Q: What does r2SCAN meta-GGA give for Rh3In2S2 shandite?
A: The minimum directional plasma frequency is 3.05 eV, the maximum plasma frequency over all directions is 3.07 eV, the rms Fermi velocity is 3.73 10⁵ m/s, the ρ_0λ is 20.4 10⁻¹⁶ Ω m², the best-axis ρλ product is 20.0 10⁻¹⁶ Ω m² and the ρ_0λ along the worst transport axis is 20.5 10⁻¹⁶ Ω m².

Task: estimate the r2SCAN meta-GGA result for Y2MgCu2 (Cmmm).
Answer: minimum directional plasma frequency 2.37 eV, maximum plasma frequency over all directions 4.83 eV, rms Fermi velocity 4.47 10⁵ m/s, ρ_0λ 13.9 10⁻¹⁶ Ω m², best-axis ρλ product 9.9 10⁻¹⁶ Ω m² and ρ_0λ along the worst transport axis 34.4 10⁻¹⁶ Ω m²

Task: estimate the r2SCAN meta-GGA result for MgHfH4 (R-3m).
Answer: minimum directional plasma frequency 1.39 eV, maximum plasma frequency over all directions 5.38 eV, rms Fermi velocity 7.58 10⁵ m/s, ρ_0λ 18.8 10⁻¹⁶ Ω m², best-axis ρλ product 12.9 10⁻¹⁶ Ω m² and ρ_0λ along the worst transport axis 199.7 10⁻¹⁶ Ω m²

Q: What does DFT (PBE) give for Nb4FeSi (P4/mcc)?
A: The minimum directional plasma frequency is 2.42 eV, the maximum plasma frequency over all directions is 2.83 eV, the rms Fermi velocity is 1.95 10⁵ m/s, the ρ_0λ is 16.3 10⁻¹⁶ Ω m², the best-axis ρλ product is 13.5 10⁻¹⁶ Ω m² and the ρ_0λ along the worst transport axis is 18.1 10⁻¹⁶ Ω m².

Task: estimate the DFT (PBEsol) result for Li3SrGeN2 (P21/m).
Answer: minimum directional plasma frequency 0.43 eV, maximum plasma frequency over all directions 4.80 eV, rms Fermi velocity 7.62 10⁵ m/s, ρ_0λ 46.0 10⁻¹⁶ Ω m², best-axis ρλ product 16.2 10⁻¹⁶ Ω m² and signed spin polarisation of the current (majority +, minority −) 0.0 %

Q: What does DFT (PBEsol) give for CsPd5BiS2 (P4/mmm)?
A: The minimum directional plasma frequency is 0.74 eV, the maximum plasma frequency over all directions is 4.44 eV, the rms Fermi velocity is 4.97 10⁵ m/s, the ρ_0λ is 19.4 10⁻¹⁶ Ω m², the best-axis ρλ product is 13.3 10⁻¹⁶ Ω m² and the ρ_0λ along the worst transport axis is 285.0 10⁻¹⁶ Ω m².

Q: What does r²SCAN+rVV10 give for ThTe (P-6m2)?
A: The minimum directional plasma frequency is 0.85 eV, the maximum plasma frequency over all directions is 1.79 eV, the rms Fermi velocity is 3.03 10⁵ m/s, the ρ_0λ is 68.1 10⁻¹⁶ Ω m², the best-axis ρλ product is 51.2 10⁻¹⁶ Ω m² and the ρ_0λ along the worst transport axis is 199.9 10⁻¹⁶ Ω m².

Q: What does r2SCAN meta-GGA give for USc2C3 (Immm)?
A: The minimum directional plasma frequency is 0.48 eV, the maximum plasma frequency over all directions is 0.89 eV, the rms Fermi velocity is 1.73 10⁵ m/s, the ρ_0λ is 197.8 10⁻¹⁶ Ω m², the best-axis ρλ product is 114.4 10⁻¹⁶ Ω m² and the ρ_0λ along the worst transport axis is 447.4 10⁻¹⁶ Ω m².

Q: What does r2SCAN meta-GGA give for Mo2NiRuP2 (P-62m)?
A: The minimum directional plasma frequency is 1.02 eV, the maximum plasma frequency over all directions is 1.62 eV, the rms Fermi velocity is 1.25 10⁵ m/s, the ρ_0λ is 32.8 10⁻¹⁶ Ω m², the best-axis ρλ product is 26.0 10⁻¹⁶ Ω m² and the ρ_0λ along the worst transport axis is 68.7 10⁻¹⁶ Ω m².

Q: What does r2SCAN meta-GGA give for CaOs2Si2 (I4/mmm)?
A: The minimum directional plasma frequency is 1.89 eV, the maximum plasma frequency over all directions is 4.08 eV, the rms Fermi velocity is 4.33 10⁵ m/s, the ρ_0λ is 18.1 10⁻¹⁶ Ω m², the best-axis ρλ product is 13.5 10⁻¹⁶ Ω m² and the ρ_0λ along the worst transport axis is 57.3 10⁻¹⁶ Ω m².

Task: estimate the r2SCAN meta-GGA result for K2Lu3Zn6Ge4 (P-3m1).
Answer: minimum directional plasma frequency 0.36 eV, ρ_0λ 31.4 10⁻¹⁶ Ω m², best-axis ρλ product 21.2 10⁻¹⁶ Ω m², ρ_0λ along the worst transport axis 935.8 10⁻¹⁶ Ω m², rms Fermi velocity 4.90 10⁵ m/s and ω_p,mid/ω_p,min 10.0

Q: What does r2SCAN meta-GGA give for RaSr (Pm-3m)?
A: The minimum directional plasma frequency is 2.30 eV, the maximum plasma frequency over all directions is 2.30 eV, the rms Fermi velocity is 3.14 10⁵ m/s, the ρ_0λ is 33.3 10⁻¹⁶ Ω m², the best-axis ρλ product is 33.3 10⁻¹⁶ Ω m² and the ρ_0λ along the worst transport axis is 33.3 10⁻¹⁶ Ω m².